First-principles data

Within DFT (r2SCAN), ThNa$_{2}$K$_{2}$O$_{4}$ (C2/m, No. 12) is found to have a quadrupole coupling size (Na) of 4.16 MHz, a highest NQR line (Na) of 2.37 MHz, a field gradient Vzz (Th) of 47.1 ×10²¹ V/m², a field gradient's asymmetry (Th) of 0.11, a quadrupole coupling size (Th) of 3543 MHz and a highest NQR line (Th) of 1061 MHz.
Within DFT (r2SCAN), V$_{2}$Nb$_{3}$Ge$_{3}$ (P6$_{3}$/mcm, No. 193) is found to have a quadrupole coupling size (V) of 5.35 MHz, a highest NQR line (V) of 1.15 MHz, a field gradient Vzz (Ge) of 8.85 ×10²¹ V/m², a field gradient's asymmetry (Ge) of 0.43, a quadrupole coupling size (Ge) of 41.9 MHz and a highest NQR line (Ge) of 6.89 MHz.